Task: estimate the DFT (r2SCAN) result for Ni4MgB4 [P42/n].
Answer: ε2 at 0.5 eV excluding the intraband (Drude) term 71, ε2 at 0.75 eV excluding the intraband (Drude) term 49, ε2 at 1 eV excluding the intraband (Drude) term 37, ε2 at 1.25 eV excluding the intraband (Drude) term 25, ε2 at 1.5 eV excluding the intraband (Drude) term 17 and ε2 at 2 eV excluding the intraband (Drude) term 18

Task: estimate the DFT (r2SCAN) result for Fe3Co [Cmcm].
Answer: ε2 at 3 eV excluding the intraband (Drude) term 16 and ε2 at 5 eV excluding the intraband (Drude) term 5.9

Q: What does r²SCAN+rVV10 give for AuY4Te2S [P2/m]?
A: The ε2 at 3 eV excluding the intraband (Drude) term is 6.0 and the ε2 at 5 eV excluding the intraband (Drude) term is 7.7.

Task: estimate the DFT (r2SCAN) result for AgPt2PdB [P4/mmm].
Answer: ε2 at 0.5 eV excluding the intraband (Drude) term 34, ε2 at 0.75 eV excluding the intraband (Drude) term 41, ε2 at 1 eV excluding the intraband (Drude) term 45, ε2 at 1.25 eV excluding the intraband (Drude) term 45, ε2 at 1.5 eV excluding the intraband (Drude) term 46 and ε2 at 2 eV excluding the intraband (Drude) term 26

Q: What does DFT (r2SCAN) give for PtSr3P4 [Immm]?
A: The ε2 at 3 eV excluding the intraband (Drude) term is 6.9 and the ε2 at 5 eV excluding the intraband (Drude) term is 9.5.

Task: estimate the DFT (r2SCAN) result for Ba2Al3Si [Pmm2].
Answer: ε2 at 0.5 eV excluding the intraband (Drude) term 7.8, ε2 at 0.75 eV excluding the intraband (Drude) term 8.1, ε2 at 1 eV excluding the intraband (Drude) term 10, ε2 at 1.25 eV excluding the intraband (Drude) term 13, ε2 at 1.5 eV excluding the intraband (Drude) term 12 and ε2 at 2 eV excluding the intraband (Drude) term 13

Task: estimate the DFT (r2SCAN) result for Ca2Rh4SnSb3 [P-4m2].
Answer: ε2 at 0.5 eV excluding the intraband (Drude) term 65, ε2 at 0.75 eV excluding the intraband (Drude) term 51, ε2 at 1 eV excluding the intraband (Drude) term 37, ε2 at 1.25 eV excluding the intraband (Drude) term 24, ε2 at 1.5 eV excluding the intraband (Drude) term 19 and ε2 at 2 eV excluding the intraband (Drude) term 10

Q: What does DFT (r2SCAN) give for Y3Ti3Rh9Si2 [P-62m]?
A: The ε2 at 0.5 eV excluding the intraband (Drude) term is 71, the ε2 at 0.75 eV excluding the intraband (Drude) term is 38, the ε2 at 1 eV excluding the intraband (Drude) term is 34, the ε2 at 1.25 eV excluding the intraband (Drude) term is 34, the ε2 at 1.5 eV excluding the intraband (Drude) term is 25 and the ε2 at 2 eV excluding the intraband (Drude) term is 20.

Q: What does DFT (r2SCAN) give for CuNi2Ca [R-3m]?
A: The ε2 at 0.5 eV excluding the intraband (Drude) term is 44, the ε2 at 0.75 eV excluding the intraband (Drude) term is 52, the ε2 at 1 eV excluding the intraband (Drude) term is 50, the ε2 at 1.25 eV excluding the intraband (Drude) term is 35, the ε2 at 1.5 eV excluding the intraband (Drude) term is 26 and the ε2 at 2 eV excluding the intraband (Drude) term is 18.

Task: estimate the DFT (r2SCAN) result for Ga8Zn3 [Pm-3m].
Answer: ε2 at 3 eV excluding the intraband (Drude) term 9.1 and ε2 at 5 eV excluding the intraband (Drude) term 3.4

Task: estimate the DFT (r2SCAN) result for In4LaSr2Ba [R-3m].
Answer: ε2 at 0.5 eV excluding the intraband (Drude) term 48, ε2 at 0.75 eV excluding the intraband (Drude) term 24, ε2 at 1 eV excluding the intraband (Drude) term 18, ε2 at 1.25 eV excluding the intraband (Drude) term 19, ε2 at 1.5 eV excluding the intraband (Drude) term 24 and ε2 at 2 eV excluding the intraband (Drude) term 19

Q: What does DFT (r2SCAN) give for RhCu5Zn6 [Cmmm]?
A: The ε2 at 0.5 eV excluding the intraband (Drude) term is 127, the ε2 at 0.75 eV excluding the intraband (Drude) term is 66, the ε2 at 1 eV excluding the intraband (Drude) term is 43, the ε2 at 1.25 eV excluding the intraband (Drude) term is 22, the ε2 at 1.5 eV excluding the intraband (Drude) term is 13 and the ε2 at 2 eV excluding the intraband (Drude) term is 8.8.

Q: What does DFT (r2SCAN) give for Cu2SrSi [Cmcm]?
A: The ε2 at 0.5 eV excluding the intraband (Drude) term is 44, the ε2 at 0.75 eV excluding the intraband (Drude) term is 21, the ε2 at 1 eV excluding the intraband (Drude) term is 14, the ε2 at 1.25 eV excluding the intraband (Drude) term is 12, the ε2 at 1.5 eV excluding the intraband (Drude) term is 13 and the ε2 at 2 eV excluding the intraband (Drude) term is 12.

Q: What does DFT (r2SCAN) give for MnCrV2 [F-43m]?
A: The ε2 at 0.5 eV excluding the intraband (Drude) term is 40, the ε2 at 0.75 eV excluding the intraband (Drude) term is 35, the ε2 at 1 eV excluding the intraband (Drude) term is 21, the ε2 at 1.25 eV excluding the intraband (Drude) term is 27, the ε2 at 1.5 eV excluding the intraband (Drude) term is 30 and the ε2 at 2 eV excluding the intraband (Drude) term is 27.

Q: What does DFT (r2SCAN) give for GaCu2Mg3 [Fd-3m]?
A: The ε2 at 0.5 eV excluding the intraband (Drude) term is 95, the ε2 at 0.75 eV excluding the intraband (Drude) term is 118, the ε2 at 1 eV excluding the intraband (Drude) term is 70, the ε2 at 1.25 eV excluding the intraband (Drude) term is 61, the ε2 at 1.5 eV excluding the intraband (Drude) term is 55 and the ε2 at 2 eV excluding the intraband (Drude) term is 26.

Q: What does DFT (r2SCAN) give for CaMg2Al [Cmcm]?
A: The ε2 at 3 eV excluding the intraband (Drude) term is 6.6 and the ε2 at 5 eV excluding the intraband (Drude) term is 2.8.

Task: estimate the DFT (r2SCAN) result for IrRhSr2N2 [Pmmm].
Answer: ε2 at 3 eV excluding the intraband (Drude) term 9.3 and ε2 at 5 eV excluding the intraband (Drude) term 3.2

Q: What does DFT (r2SCAN) give for Zn4RuY2 [P4/nmm]?
A: The ε2 at 3 eV excluding the intraband (Drude) term is 17 and the ε2 at 5 eV excluding the intraband (Drude) term is 5.4.

Q: What does DFT (r2SCAN) give for Sn2In6Sr [P4/mmm]?
A: The ε2 at 3 eV excluding the intraband (Drude) term is 10 and the ε2 at 5 eV excluding the intraband (Drude) term is 2.2.

Q: What does DFT (r2SCAN) give for Zn2Pt4Ti3 [C2/m]?
A: The ε2 at 0.5 eV excluding the intraband (Drude) term is 62, the ε2 at 0.75 eV excluding the intraband (Drude) term is 46, the ε2 at 1 eV excluding the intraband (Drude) term is 39, the ε2 at 1.25 eV excluding the intraband (Drude) term is 33, the ε2 at 1.5 eV excluding the intraband (Drude) term is 27 and the ε2 at 2 eV excluding the intraband (Drude) term is 19.

Q: What does DFT (r2SCAN) give for V2WIr5 [Pbam]?
A: The ε2 at 0.5 eV excluding the intraband (Drude) term is 97, the ε2 at 0.75 eV excluding the intraband (Drude) term is 97, the ε2 at 1 eV excluding the intraband (Drude) term is 86, the ε2 at 1.25 eV excluding the intraband (Drude) term is 62, the ε2 at 1.5 eV excluding the intraband (Drude) term is 48 and the ε2 at 2 eV excluding the intraband (Drude) term is 36.

Task: estimate the DFT (r2SCAN) result for AuMg4Sc5 [P4/mmm].
Answer: ε2 at 3 eV excluding the intraband (Drude) term 7.2 and ε2 at 5 eV excluding the intraband (Drude) term 7.8

Q: What does DFT (r2SCAN) give for Pt12NbTi3 [P4/mmm]?
A: The ε2 at 0.5 eV excluding the intraband (Drude) term is 14, the ε2 at 0.75 eV excluding the intraband (Drude) term is 29, the ε2 at 1 eV excluding the intraband (Drude) term is 39, the ε2 at 1.25 eV excluding the intraband (Drude) term is 33, the ε2 at 1.5 eV excluding the intraband (Drude) term is 29 and the ε2 at 2 eV excluding the intraband (Drude) term is 44.

Task: estimate the DFT (r2SCAN) result for NiScAs [Pnma].
Answer: ε2 at 3 eV excluding the intraband (Drude) term 14 and ε2 at 5 eV excluding the intraband (Drude) term 8.3